Within DFT-r2SCAN, tetragonal LuCr2Si2 [I4/mmm] is found to have a single-crystal elastic constant C11 of 155 GPa, a single-crystal elastic constant C12 of 84.2 GPa, a single-crystal elastic constant C13 of 58.6 GPa, a single-crystal elastic constant C33 of 234 GPa, a single-crystal elastic constant C44 of 85.8 GPa and a single-crystal elastic constant C66 of 72.4 GPa.

trigonal Ta3Cr8Al [P3m1] was studied in DFT-r2SCAN, where its magnetization M equals 0.00 Bohr magnetons per atom.

cubic La5Ir3Ga2 [I213] was studied in DFT-r2SCAN (remark: metallic, and in good metals electrons carry most of the heat), where its B/G equals 3.62, its longitudinal acoustic velocity equals 3.37 km/s, its transverse speed of sound equals 1.51 km/s, its v_m equals 1.71 km/s, its Debye temperature equals 174 K and its lower limit of lattice thermal conductivity equals 0.42 W m-1 K-1.

Cu2HgI2Cl2 [P2] was studied in r2SCAN+rVV10, where its electron effective mass m_n* (density of states) equals 0.31 m_e, its effective density of states for electrons at room temperature equals 4.2e+18 per cm³, its energy offset of the second conduction band from the first equals 2.52 eV, its m_h equals 2.5 m_e, its hole density-of-states effective mass equals 4.3 m_e and its valence band effective density of states N_v at room temperature equals 2.2e+20 per cm³.